At the the study of a defect (r²SCAN, against HSE06's band edges) level, a vacant O site (Va_O) in CaNdScO₄ in Pnma, orthorhombic shows a formation energy of V_O at midgap in the O-poor limit of -1.99 eV.